Calculated properties

Task: estimate the r2SCAN+rVV10 with HSE06 band edges result for monoclinic LuNbO4 (010)/orthorhombic Sr3P4 (010).
Answer: valence offset (film less substrate) -4.28 eV and conduction offset (film less substrate) -0.58 eV

Q: What does r2SCAN+rVV10 with HSE06 band edges give for cubic CaS (100)/cubic MgSe (100)?
A: The valence offset (film less substrate) is -0.886 eV and the conduction offset (film less substrate) is -0.0279 eV.

Task: estimate the r2SCAN+rVV10 with HSE06 band edges result for orthorhombic YF3 (101)/rhombohedral Ba2NF (0001).
Answer: valence offset (film less substrate) -7.01 eV and conduction offset (film less substrate) 1.46 eV

Q: What does r2SCAN+rVV10 with HSE06 band edges give for tetragonal LiOH (001)/cubic C (100)?
A: The valence offset (film less substrate) is -0.308 eV and the conduction offset (film less substrate) is 0.573 eV.

Q: What does r2SCAN+rVV10 with HSE06 band edges give for Fm-3m NdN(100) on Fm-3m TmN(100) (remark: 4f levels left out)?
A: The valence offset (film less substrate) is -0.09 eV and the conduction offset (film less substrate) is -0.53 eV.

Task: estimate the r2SCAN+rVV10 with HSE06 band edges result for orthorhombic ZnSiN2 (010)/rhombohedral RhF3 (01-12).
Answer: valence offset (film less substrate) 1.00 eV and conduction offset (film less substrate) 2.67 eV

Task: estimate the r2SCAN+rVV10 with HSE06 band edges result for monoclinic Al2O3 (100)/tetragonal AgIn5Se8 (001).
Answer: valence offset (film less substrate) -2.01 eV and conduction offset (film less substrate) 3.44 eV

Task: estimate the r2SCAN+rVV10 with HSE06 band edges result for hexagonal SrCuAs (0001)/hexagonal BN (0001).
Answer: valence offset (film less substrate) 5.46 eV and conduction offset (film less substrate) 0.469 eV

Task: estimate the r2SCAN+rVV10 with HSE06 band edges result for Fm-3m SrF2(110) on Im-3 IrP3(110).
Answer: valence offset (film less substrate) -6.26 eV and conduction offset (film less substrate) 2.12 eV

Task: estimate the r2SCAN+rVV10 with HSE06 band edges result for cubic GaN (110)/tetragonal BaTiO3 (110).
Answer: valence offset (film less substrate) 1.63 eV and conduction offset (film less substrate) 1.35 eV

Q: What does r2SCAN+rVV10 with HSE06 band edges give for Fmmm Cs2P3(111) on R-3m RbSmS2(0001) (remark: 4f levels left out)?
A: The valence offset (film less substrate) is 1.45 eV and the conduction offset (film less substrate) is -0.252 eV.

Task: estimate the r2SCAN+rVV10 with HSE06 band edges result for P6322 CaTa4O11(10-12) on P63/mmc MoS2(0001).
Answer: valence offset (film less substrate) -1.49 eV and conduction offset (film less substrate) 2.01 eV